DFT results

* chalcopyrite copper indium telluride: r2SCAN+D3 C33 69.2 GPa, C44 30.3 GPa, C66 30.7 GPa
* TmTcF7 (space group P2_1): r²SCAN (remark: 4f levels left out) calculated minimum direct band gap 2.64 eV
* Mg4Te3S (space group Pmm2), at 300 K: r2SCAN+rVV10 lattice thermal conductivity along the a axis 9.5 W/(m K), phonon thermal conductivity along b 7.2 W/(m K), lattice thermal conductivity along the c axis 7.0 W/(m K)
* Ti5Ta5Nb2 (space group P-1): r²SCAN Drude plasma energy ħΩ_p 4.07 eV, RMS Fermi velocity 2.72 ×10⁵ m/s, interconnect figure of merit ρλ 8.85 ×10⁻¹⁶ Ω m², smallest intraband plasma frequency 3.64 eV, max. plasma freq. 4.40 eV, resistivity–mean free path product along the best axis 7.77 ×10⁻¹⁶ Ω m²
* copper ferrite (space group P-1): r2SCAN+U largest atomic magnetic moment 3.91 μ_B, saturation magnetisation μ_0M_s 0.00 T, energy of the lowest non-ferromagnetic order relative to the ferromagnetic state -99 meV per magnetic atom [expt.: CuFe2O4 (phase not stated): saturation magnetisation = 0.17 T (saturation)]
* Gd3YO6 (space group R-3), at 300 K: r²SCAN lattice heat conductivity 10 W/(m K), isotopically pure lattice thermal conductivity 10 W/(m K), lattice thermal conductivity κ_L for 100 nm grains 5.0 W/(m K), lattice thermal diffusivity (D_lat) 4.6 mm²/s, C_V 2.20 MJ/(m³ K), heat-capacity-weighted anharmonic linewidth (% of frequency) 1.7
* Hf3Ga (space group Pm-3m): r²SCAN unscreened Drude plasma frequency ħω_p 3.94 eV, lowest-energy plasmon 17.47 eV, localized surface plasmon resonance quality factor −ε_1/ε_2 at 633 nm 0.06, solar energy absorption of an opaque layer 38 %, T_lum (film thickness 10 nm) 19 %, average imaginary part of the interband relative permittivity (800–2500 nm) 49
* Sr2SnS4 (space group Ama2): r2SCAN and r2SCAN+rVV10 refractive index for light polarized along the a axis 2.189, refractive index for light polarized along the b axis 2.159, n_c 2.236
* phosphorus trioxide (space group P2_1/c): r2SCAN+rVV10 E_form -1.65 eV/atom [expt.: P4O6 (P21/m): formation enthalpy = -1640.1 kJ/mol (298 K)]
* Fe2AsN (space group P4/mmm): r²SCAN (remark: not an altermagnet) transport spin polarization for the optimal current direction 0.00 %, maximal altermagnetic spin-splitting energy 0.00 eV, average altermagnetic spin splitting 0.000 eV
* AgIr2S4 (space group Fd-3m): r²SCAN (remark: metallic, and in good metals electrons carry most of the heat) Pugh ratio (K/G) 3.72, longitudinal sound velocity v_L 4.43 km/s, sound velocity v_T (shear mode) 1.97 km/s, Debye sound velocity v_D 2.23 km/s, Debye temperature 250 K, minimum phonon thermal conductivity 0.67 W/(m K)
* TbCuPb (space group P63mc): r²SCAN DOS at E_F 0.12 per eV per atom
* CdAlSbTe (10-14) surface (space group R3m): r²SCAN surface formation energy 0.58 J/m²
* Zr2MoWSe8 (space group Pm), 1 + 1 superlattice: HSE06+D3(BJ) (remark: doubtful: it includes the strain energy of another functional's geometry) E_form -0.90 eV/atom
* NbMoRhAl5 (space group Pmm2): PBEsol Debye characteristic temperature from elastic data 476.0 K
* Cs2BeMoO4 (space group F-43m), double counting: following, bands: pbesol, kelvin: 600: PBEsol+DMFT at 600 K proportion of states on the magnetic ions at that gap's poorer edge 68 %
* FeNi3 (space group Pmmn): r²SCAN interband imaginary permittivity ε″ at 0.5 eV 23, interband imaginary permittivity ε″ at 0.75 eV 28, interband imaginary permittivity ε″ at 1 eV 29, interband imaginary permittivity ε″ at 1.25 eV 31, interband imaginary permittivity ε″ at 1.5 eV 36, interband imaginary permittivity ε″ at 2 eV 38
* Cs2LiTiCl6 (space group Immm): r2SCAN+U+rVV10 mean atoms-in-molecules (AIM) charge on Cs 0.87 e, mean atoms-in-molecules (AIM) charge on Li 0.92 e, mean atoms-in-molecules (AIM) charge on Ti 1.94 e, mean atoms-in-molecules (AIM) charge on Cl -0.77 e
* BaWTeO5F2 (space group P2_1/c), Sb_Te defect: r2SCAN with HSE06 band edges (+1/-1) level relative to the valence band maximum 2.16 eV, (+1/-1) level's depth below the conduction band minimum 2.38 eV
* CaPdPtGa2 (space group P4/nmm): r²SCAN calculated E_gap 0.00 eV
* AgGaSiSe4 (space group I-4), Sn on Ga's site, in the growth that favours it most: r2SCAN+rVV10 with HSE06 band edges energy of defect formation with the Fermi level at the gap centre 0.73 eV
* YAl3N4 (space group Cm), N_i defect: r2SCAN with HSE06 band edges no. of unpaired e⁻ (charge +3) 0.00, no. of unpaired e⁻ (charge +2) 1, no. of unpaired e⁻ (charge +1) 0.00, no. of unpaired e⁻ (charge 0) 1, no. of unpaired e⁻ (charge -1) 0.00, no. of unpaired e⁻ (charge -3) 0.00
* LuFe2O4 (space group Pm): r2SCAN+U 5d-projected electron count per Lu site in the occupied bands 1.2, centre of gravity of the occupied Lu 5d states with respect to the top of the valence band -4.16 eV, 4f-projected electron count per Lu site in the occupied bands 14, centre of gravity of the occupied Lu 4f states with respect to the top of the valence band -2.85 eV, 3d-projected electron count per Fe site in the occupied bands 5.9, centre of gravity of the occupied Fe 3d states with respect to the top of the valence band -5.11 eV
* Sr3Mg2As4 (space group C2/m): r2SCAN+rVV10 strontium 4d density of states at the Fermi energy per eV per strontium atom 0.072, arsenic 4s density of states at the Fermi energy per eV per arsenic atom 0.010, arsenic 4p density of states at the Fermi energy per eV per arsenic atom 0.11
* Cs2GeCl6 (space group Fm-3m), interstitial Cl: HSE06 (+1/-1) level relative to the valence band maximum 2.14 eV, (+1/-1) level's depth below the conduction band minimum 1.33 eV
* Heusler Ru2TiAl (space group Fm-3m): r²SCAN real part of the dielectric constant at a wavelength of 633 nm 21, imaginary part of the dielectric function at 633 nm 17
* SiC(110) (F-43m)/BaMg2Sb2(0001) (P-3m1): r2SCAN+rVV10 work per unit area to separate the interface into two free surfaces 1.58 J/m², closest atomic contact across the interface 2.14 Å, potential step due to the interface dipole 1.46 eV
* AgSiF6 (space group P-1), at 300 K: r²SCAN median mean free path of heat carriers 13 nm, median phonon group velocity (heat-carrying modes) 2.6 km/s, median lifetime of the phonons responsible for heat conduction 4.7 ps
* Pt4SnSb3 (space group Pmm2): r²SCAN unscreened Drude plasma frequency ħω_p 5.42 eV, minimum unscreened ħω_p over polarizations 5.15 eV, localized surface plasmon resonance quality factor −ε_1/ε_2 at 633 nm 0.59, solar energy absorption of an opaque layer 31 %, T_lum (film thickness 10 nm) 24 %, average imaginary part of the interband relative permittivity (800–2500 nm) 44
* Ca3Ni4In2 (space group C2/m): r²SCAN real part of the dielectric constant at a wavelength of 633 nm -4.6, imaginary part of the dielectric function at 633 nm 14
* B2 PdBe (1 1 0) surface, top layer PdBe, then PdBe: r²SCAN work function φ 5.07 eV
* AuZn2Ga (space group P21/m): r²SCAN 4p-projected electron count per Ga site in the occupied bands 2.7, E_F-referenced center of mass of the occupied Ga 4p partial DOS -3.87 eV